Computed values

[DFT (r2SCAN)] Ca9Ag2Zn7 (space group Pmmm): volume of the conventional unit cell = 514.8 Å³, number of atoms in the cell = 18, volume per atom = 28.60 Å³
[DFT (r2SCAN)] Sr2Fe3As4 (space group Ibam): volume of the conventional unit cell = 767.9 Å³, number of atoms in the cell = 36
[DFT (r2SCAN)] ErCuIn (space group P-62m): volume of the conventional unit cell = 182.8 Å³, number of atoms in the cell = 9
[DFT (r2SCAN)] germanium disulphide (GeS2) (space group Pbam): volume of the conventional unit cell (Z = 4) = 294.2 Å³
[DFT (r2SCAN)] Ta3Ni6C2 (space group I4/mmm): volume of the conventional unit cell (Z = 2) = 255.2 Å³, volume per atom = 11.60 Å³
[DFT (PBE)] D022 TaPd3: volume of the conventional unit cell = 124.4 Å³, number of atoms in the cell = 8
[DFT (PBEsol)] Y2RuP (space group Amm2): volume of the conventional unit cell = 161.8 Å³, number of atoms in the cell = 8, volume per atom = 20.22 Å³
[DFT-LDA] Mg2BiSbO6 (space group R-3): volume of the conventional unit cell (hexagonal axes, Z = 3) = 394.9 Å³, volume per atom = 13.16 Å³
[SevenNet-0 (machine-learned potential)] CsSrCO3F (space group P-6m2): volume of the conventional unit cell (7 atoms) = 127.6 Å³
[rev-vdW-DF2] In2AlSb3 (space group Cm): volume of the conventional unit cell = 317.1 Å³, number of atoms in the cell = 12
[DFT (r2SCAN)] CuHF3 (space group P21/c): volume of the conventional unit cell (Z = 4) = 207.6 Å³, volume per atom = 10.38 Å³
[revPBE+D3] ordered BiSbS1.5Se1.5 (space group R3m): volume of the conventional unit cell (hexagonal axes, 30 atoms) = 796.6 Å³, volume per atom = 26.55 Å³
[hybrid DFT (HSE06)] In2Ga2NAs3 (space group Cm): volume of the conventional unit cell = 350.6 Å³, number of formula units Z = 2
[DFT-LDA] Cd2Zn (space group I4/mmm): volume of the conventional unit cell = 108.6 Å³, number of atoms in the cell = 6
[CHGNet 0.3.0 (machine-learned potential)] diniobium pentoxide (Nb2O5) (space group I4/mmm): volume of the conventional unit cell (14 atoms) = 274.3 Å³, volume per atom = 19.60 Å³
[PET-OMAD-S (machine-learned potential)] RhGa (space group P213): volume of the conventional unit cell (Z = 4) = 110.4 Å³
[DFT (r2SCAN)] Re2FePd (space group P-6m2): volume of the conventional unit cell (4 atoms) = 55.92 Å³, volume per atom = 13.98 Å³
[rSCAN] MoAl5 (space group P6322): volume of the conventional unit cell = 181.4 Å³, number of atoms in the cell = 12, volume per atom = 15.11 Å³
[r2SCAN+U] Cu2CoTeO6 (space group C2/c): volume of the conventional unit cell = 448.4 Å³, number of atoms in the cell = 40, volume per atom = 11.21 Å³
[DFT (r2SCAN)] Mo3Cu (space group Pm-3n): volume of the conventional unit cell (Z = 2) = 116.7 Å³
[r2SCAN+U] Ca4MnO5 (space group I4/m): volume of the conventional unit cell = 263.8 Å³, number of formula units Z = 2
[DFT (PBE)] monoclinic Ba2BiTaO6: volume of the conventional unit cell = 324.9 Å³, number of atoms in the cell = 20, volume per atom = 16.25 Å³
[DFT-LDA] Ni3Al (space group I4/mmm): volume of the conventional unit cell (8 atoms) = 85.05 Å³
[DFT (r2SCAN)] LaCo4B (space group P6/mmm): volume of the conventional unit cell = 154.9 Å³, number of formula units Z = 2
[r2SCAN+rVV10] Tl2MnSnTe4 (space group I-42m): volume of the conventional unit cell = 513.0 Å³, number of atoms in the cell = 16
[RPBE] NiAs2S6 (space group P-31m): volume of the conventional unit cell (Z = 1) = 174.2 Å³
[DFT (PBEsol)] AcScSO6 (space group P312): volume of the conventional unit cell = 115.1 Å³, number of formula units Z = 1
[DFT (r2SCAN)] K3Na2RhF9 (space group C2/m): volume of the conventional unit cell = 458.7 Å³, number of atoms in the cell = 30
[DFT (r2SCAN)] MgB2C6 (space group F222): volume of the conventional unit cell = 352.8 Å³, number of formula units Z = 4
[DFT (r2SCAN)] VNi3Se4 (space group Imm2): volume of the conventional unit cell = 617.8 Å³, number of formula units Z = 4
[DFT (r2SCAN)] Sr2Ga3Si4 (space group P-3m1): volume of the conventional unit cell = 1319 Å³, number of formula units Z = 6, volume per atom = 24.43 Å³
[MACE-MPA-0 (machine-learned potential)] HfSn3O8 (space group P422): volume of the conventional unit cell (Z = 1) = 137.1 Å³